compound & space group & functional & remark & result \\
\hline
Sr3Mn2WO9 & P-3m1, trigonal & r²SCAN+U & - & cell volume V 183.9 Å³; number of atoms in the cell 15 \\
GaBNAs & P-6m2 & rev-vdW-DF2 & - & cell volume V (Z = 1) 65.00 Å³; volume per atom 16.25 Å³ \\
BaAu2Al2 & P4/nmm & PBEsol & - & cell volume V 222.3 Å³; number of atoms in the cell 10 \\
TaMoC2 & P4/mmm, tetragonal & MACE-MPA-0 (machine-learned potential) & - & cell volume V (4 atoms) 43.48 Å³ \\
carbon dioxide & P43212, tetragonal & PBE & - & cell volume V (12 atoms) 93.67 Å³ \\
Cd3Al3SbAs2Se3 & Cm, monoclinic & r²SCAN-L & - & cell volume V (Z = 2) 639.9 Å³; volume per atom 26.66 Å³ \\
La2Ti4Pd3Rh & Amm2, orthorhombic & PET-MAD-S 1.6 (machine-learned potential) & doubtful: it relaxed to a cell whose proportions differ from the given one's by over 8% & cell volume V 413.4 Å³; number of atoms in the cell 20; volume per atom 20.67 Å³ \\
Sr7UGe8 & Cmm2, orthorhombic & PBE & - & cell volume V 909.1 Å³; number of formula units Z 2; volume per atom 28.41 Å³ \\
Ca3AsPO8 & R3m, rhombohedral & PBE & - & cell volume V (hexagonal axes) 490.9 Å³; number of formula units Z 3 \\
BeCd4S5 & I-4, tetragonal & r2SCAN & - & cell volume V (20 atoms) 454.1 Å³ \\
RbEu2Ta3O10 & P4/mmm & r2SCAN & - & cell volume V 234.9 Å³; number of formula units Z 1 \\
CuZn5O6 & P-4m2 & PBE & - & cell volume V (Z = 1) 147.7 Å³ \\
MoAl5 & P-62m & PBEsol & - & cell volume V (6 atoms) 91.83 Å³ \\
Zn4S3Se & P3m1, trigonal & Stillinger-Weber (force field) & - & cell volume V 164.8 Å³; number of atoms in the cell 8; volume per atom 20.60 Å³ \\
NaCdBi & Pnma & PBEsol & - & cell volume V (12 atoms) 337.2 Å³; volume per atom 28.10 Å³ \\
Hf2Ni2Au & P4/mbm, tetragonal & PBEsol & - & cell volume V (Z = 2) 155.8 Å³ \\
A15 triniobium aluminide & - & HISS & - & cell volume V (8 atoms) 137.5 Å³ \\
Rb2Nb2P2S11 & P21/m, monoclinic & r²SCAN+rVV10 & - & cell volume V (34 atoms) 861.2 Å³ \\
Zr4HfTaMo2C8 & C2/m, monoclinic & PET-OMat-S (machine-learned potential) & - & cell volume V (32 atoms) 382.4 Å³; volume per atom 11.95 Å³ \\
Ta8SeS & C2/m & r2SCAN & - & cell volume V 731.2 Å³; number of formula units Z 4 \\
C6H18Cr2N12 & R-3, rhombohedral & r²SCAN+rVV10 & - & cell volume V (hexagonal axes, 114 atoms) 1140 Å³ \\
barite-type barium selenate & - & MACE-MPA-0 (machine-learned potential) & - & cell volume V 400.3 Å³; number of formula units Z 4 \\
Ba2HfOS3 & Cmcm & r2SCAN & - & cell volume V 679.0 Å³; number of atoms in the cell 28 \\
AgGe2As3 & Cc & PBEsol & - & cell volume V (24 atoms) 569.4 Å³ \\
CaTiO3 & R-3 & LDA & - & cell volume V (hexagonal axes, 30 atoms) 349.2 Å³ \\
Fe2BC3 & Fmm2, orthorhombic & r2SCAN & doubtful & cell volume V (Z = 8) 383.9 Å³ \\
Mg2ZnSb2 & P3m1 & r²SCAN+rVV10 & - & cell volume V 122.0 Å³; number of atoms in the cell 5 \\
Sc2Ga3AlN6 & C2/m, monoclinic & r2SCAN & - & cell volume V 237.4 Å³; number of formula units Z 2; volume per atom 9.891 Å³ \\
Ba8Ta16O24(PTeO3)(PO4)15 & R3 & r2SCAN & - & cell volume V (hexagonal axes) 5460 Å³; number of atoms in the cell 384 \\
Mg2HfAs & P2/m, monoclinic & r²SCAN+rVV10 & - & cell volume V 1689 Å³; number of formula units Z 20 \\
Ag2CdHg3Al2S8 & C2 & HSE06 & - & cell volume V (32 atoms) 764.1 Å³; volume per atom 23.88 Å³ \\
C14H4Te12 & P-1, triclinic & rVV10 & - & cell volume V (Z = 1) 627.2 Å³ \\